SrV4O10 (P-1)
functional: Boltzmann equation in the hybrid HSE06
share of the lattice thermal conductivity that is tunnelling between modes at 300 K by the Boltzmann equation in HSE06: 19.80 %
mean width of the phonons, as a share of their frequency, at 300 K by the Boltzmann equation in HSE06: 2.29 %